DFT results

tetragonal Mn-Co-Ga compound MnCo2Ga3 [P4/mmm, No. 123] / r²SCAN+rVV10 (remark: other calculations of this phase find no net moment) / magnetic moment per formula unit: 2.58 μB
monoclinic strontium scandium neptunium oxide Sr2ScNpO6 [P2_1/c, No. 14] / r²SCAN+U / magnetic moment: 0.00 μB/formula unit
rhombohedral TlMg4AsSe4 [R3m, No. 160] / r²SCAN+rVV10 / magnetic moment: 0.00 μB/formula unit
Ti3Cd2 [P-3m1] / DFT (r2SCAN) (remark: the magnetic order is undecided) / net moment per formula unit: 0.00 μB
CaAl2Te4 [I422] / DFT (r2SCAN) / net magnetic moment: 0.00 μB per formula unit
monoclinic MgSiO2(OH)2 [Pm, No. 6] / r²SCAN+D3 / total magnetic moment: 0.00 μB/formula unit
cubic vanadium chloride VCl [Fm-3m, No. 225] / AM05 (remark: not the ground state) / net magnetisation per formula unit: 3.49 μB
tetragonal Rh-Ni-Sn compound RhNi2Sn [P4/mmm, No. 123] / DFT-PBEsol / total magnetic moment per formula unit: 0.44 μB
rhombohedral NaBiTi2O6 (sodium bismuth titanate) [R3, No. 146] / r²SCAN+rVV10 / magnetic moment: 0.00 μB/formula unit
FrRuF6 [R-3] / r²SCAN+rVV10 (remark: another spin order may be lower) / net magnetisation per formula unit: 3.00 μB
CaPtGeO6 [P-31c] / DFT (r2SCAN) / net moment per formula unit: 0.00 μB
tetragonal lithium copper fluoride Li2CuF4 [P4_122, No. 91] / r²SCAN+U / total spin moment: 0.00 μB per formula unit
CsCl-type TiRe / DFT (r2SCAN) / magnetic moment: 0.00 μB/formula unit
trigonal lithium platinum bromide Li2PtBr6 [P-31m, No. 162] / HSE06+D3 / total magnetic moment: 0.00 μB per formula unit
AgGaSnSe4 [I-4] / r²SCAN+rVV10 / total spin moment: 0.00 μB/formula unit
CuNbTe2 [P63mc] / r²SCAN+rVV10 / total spin moment: 0.00 μB/formula unit